Calculated properties

With r2SCAN+rVV10 with HSE06 band edges, we obtain for I-4 Cu2ZnGeTe4(001)/P63mc InN(11-20) a valence band offset (film relative to the substrate) of 0.72 eV and a conduction band offset (film relative to the substrate) of 0.43 eV.
With r2SCAN+rVV10, we obtain for Sr4SbPBr2 (P2/m) a distance to the convex hull of 42 meV per atom, a cohesive energy per atom of 3.88 eV atom⁻¹, a mass density of 4.07 g/cc and an energy of formation including the spin-orbit interaction of -1.746 eV atom⁻¹.
Calculations on orthorhombic La3AsS2 (Immm, #71) with PBEsol yield a lowest Γ-point phonon frequency excluding acoustic modes (imaginary reported as negative) of 91.34 cm^-1.
With r2SCAN, we obtain for monoclinic CaNiGe (P21/c, #14) a NN Ni–Ge separation of 2.28 angstrom and a NN Ca–Ni separation of 2.82 angstrom.
With r2SCAN, we obtain for TbScS3 (Pnma) an energy separation between the two highest valence bands of 0.09 eV.
Calculations on hexagonal Y3Ir2AuZn3 (P-62m, #189) with r2SCAN yield an Y 4d PDOS per atom integrated over occupied states of 2.3, an occupied Y 4d band centre relative to EF of -2.73 eV, an Ir 5d PDOS per atom integrated over occupied states of 8.3, an occupied Ir 5d band centre relative to EF of -2.51 eV, an Au 5d PDOS per atom integrated over occupied states of 9.7 and an occupied Au 5d band centre relative to EF of -5.23 eV.
Calculations on an Ibam Ba2ZnBi2(010)/I-42d SiO2(110) stack with r2SCAN+rVV10 yield a minimum distance across the interface d_min of 2.62 angstrom.
Calculations on Mg on Sn's site in MgSnN2 (Pna21) with r2SCAN with HSE06 band edges yield a (-1/-2) defect level above the top of the valence band of 1.45 eV and a (-1/-2) defect level below the bottom of the conduction band of 0.82 eV.
With HSE06, we obtain for the (10-10) trigonal Rb3Sb2Br9 surface (P-3m1, #164) (RbBr termination above 2 Br, from the bulk band edges) a conduction band minimum below the vacuum level of 3.29 eV.
Calculations on Ac2TeSe2 (P-3m1) with r2SCAN+rVV10 yield a density of states effective mass for electrons of 0.96 m_0, an effective density of states in the conduction band at 300 K of 2.3e+19 cm⁻³, an energy offset of the second conduction band from the first of 1.08 eV, an effective mass (holes) of 0.54 m_0, a valence-band density-of-states effective mass of 0.51 m_0 and an effective density of states in the valence band at 300 K of 9.2e+18 cm⁻³.
Calculations on cubic BaFeO3 (Pm-3m, #221) (at 1.5 GPa) with r2SCAN yield a lowest Γ-point phonon frequency excluding acoustic modes (imaginary reported as negative) of 95.67 cm^-1.
With r2SCAN, we obtain for a neutral Sc vacancy in calcite-type ScBO3 (R-3c) a M_tot(with vacancy) − M_tot(pristine) of 3 μB.